| formula | symmetry | system | theory | remark | result |
|---|---|---|---|---|---|
| Nd$_{3}$RuO$_{7}$ | Amm2 | - | r²SCAN | without LO-TO splitting | highest zone-center phonon frequency 735 cm⁻¹ |
| Gd$_{2}$O$_{3}$(110) (Ia$\bar{3}$) grown on CdSe(110) (F$\bar{4}$3m) | - | - | r2SCAN+rVV10 | - | work of separation 0.682 J/m²; shortest distance across 2.19 Å; interface dipole -1.52 eV |
| Pb$_{3}$SnHg$_{2}$Te$_{6}$ | P3m1 | - | AM05 | - | density of states within about 0.4 eV of the Fermi level 0.265 states/eV per atom |
| gamma-Y2Si2O7 | P21/c | Cr on Y's site, in the growth that favours it most | r2SCAN with HSE06 band edges | - | formation energy with Fermi level at valence band top (charge -3) 19.20 eV |
| CrIrO4 | P2/c | - | HSE06 | - | calculated gap of one spin 3.54 eV |
| HfTa5C6 | C2/m | - | r²SCAN | - | interband ε2 (0.5 eV) 54; interband ε2 (0.75 eV) 17; interband ε2 (1 eV) 11; interband ε2 (1.25 eV) 12; interband ε2 (1.5 eV) 10; interband ε2 (2 eV) 6.9 |
| ZnAlSbTe | Pmm2 | wavelength: 355, thickness: 2000, diameter: 80, bias: 5, gap: HSE06, bands: semilocal | a photodiode's simulation (drift-diffusion, with HSE06's gap and AMSET on r2SCAN's bands) | - | photodiode bandwidth 9.31 GHz; quantum efficiency at 355 nm 100 %; bandwidth-efficiency product 9.31 GHz; saturation current density 657.5 A/cm² |
| brownmillerite Ba$_{2}$In$_{2}$O$_{5}$ | - | (001) plane strained biaxially by -1% | r²SCAN | - | lowest optical phonon at the zone centre (negative if imaginary) 78.21 cm⁻¹; mean electronic relative permittivity 4.157; long-wavelength refractive index (mean over directions) 2.039 |
| Ti$_{2}$NbC | C2/m | - | MACE-MPA-0 (machine-learned potential) | - | lowest optical phonon at the zone centre (negative if imaginary) 86.86 cm⁻¹ |
| Sn(IO$_{3}$)$_{4}$ | P$\bar{1}$ | - | r2SCAN+rVV10 | - | formation energy -0.58 eV per atom |
| Ba$_{2}$Ca(BO$_{3}$)$_{2}$ | C2/m | at 600 kelvin | r²SCAN | - | median free path (heat carriers) 5.8 nm; median speed (heat carriers) 2.5 km/s; median lifetime (heat carriers) 2.1 ps |
| hexagonal La3ZnAlS7 | P63 | n-type conduction | r2SCAN + spin-orbit coupling | - | Seebeck coefficient at 600 K (doping 1e+18 per cm³) -656 μV/K; Seebeck coefficient at 600 K (doping 1e+19 per cm³) -458 μV/K; Seebeck coefficient at 600 K (doping 1e+20 per cm³) -261 μV/K; Seebeck coefficient at 600 K (doping 1e+21 per cm³) -84 μV/K |
| kurgantaite SrCaB$_{5}$O$_{9}$Cl·H$_{2}$O | - | - | r²SCAN | - | mean phonon frequency (Sr) 114 cm-1; mean phonon frequency (Ca) 191 cm-1; mean phonon frequency (H) 1681 cm-1; mean phonon frequency (B) 889 cm-1; mean phonon frequency (O) 564 cm-1; mean phonon frequency (Cl) 139 cm-1 |
| Na$_{4}$Cu$_{2}$TiGeO$_{8}$ | P$\bar{1}$ | - | HSE06, on the structure from r2SCAN+U | - | electronic permittivity 3.78 |
| Ni0.333Zn2.667V2O8 | Cmce | random alloy | r2SCAN+U | - | mean nearest neighbour distances (Ni–O) 2.07 Å; mean nearest neighbour distances (Zn–O) 2.09 Å |
| BaTm2ZnO5 | Pnma | - | r²SCAN | - | electron density of states mass 0.81 m_e; effective density of conduction states at 300 K 1.8e+19 per cm³; distance to the next conduction band 0.04 eV; hole mass 1.1 m_e; hole density of states mass 1.8 m_e; effective density of valence states at 300 K 6.1e+19 per cm³ |
| La$_{6}$MgGe$_{2}$S$_{14}$ | P3 | holes in the valence band | r2SCAN + spin-orbit coupling | - | highest power factor over relaxation time (300 K) 4.3 ×10¹⁰ W/(m K² s); highest power factor over relaxation time (600 K) 11 ×10¹⁰ W/(m K² s); highest power factor over relaxation time (900 K) 15 ×10¹⁰ W/(m K² s) |
| InBi/3C-SiC(001) stack | - | - | r2SCAN with HSE06 band edges | this method failed its lab check | electron barrier 0.71 eV; hole barrier 1.51 eV |
| WMo$_{2}$Al | P4$_{2}$/mmc | - | r²SCAN | - | lattice constant a 4.933 Å; lattice constant c 4.997 Å; density 11.00 g/cm³; mean distance to the nearest neighbour 2.546 Å |
| BaCaMoF7 | P21/c | - | r2SCAN+U | - | nearest neighbours (Mo–F) 2.05 Å; nearest neighbours (Ca–F) 2.21 Å; nearest neighbours (Ba–F) 2.59 Å |
| AgBiZrS4 | Imma | - | r²SCAN | - | energy above hull 0.0 meV/atom; cohesive energy 4.21 eV/atom; density 5.23 g/cm³; formation energy with spin-orbit coupling -0.917 eV/atom |
| L12 Ni$_{3}$Si | - | - | AM05 | - | density of states within about 0.2 eV of the Fermi level 0.557 states/eV per atom; mean Fermi velocity 1.497 10⁵ m/s |
| C$_{17}$H$_{15}$NO$_{2}$S | P$\bar{1}$ | - | r2SCAN+rVV10 | - | distance to the next valence band 0.11 eV |
| FrAgS | Cmcm | - | r2SCAN+rVV10 | - | electron density of states mass 0.66 m_e; effective density of conduction states at 300 K 1.3e+19 per cm³; distance to the next conduction band 0.14 eV; hole mass 1.2 m_e; hole density of states mass 1.5 m_e; effective density of valence states at 300 K 4.8e+19 per cm³ |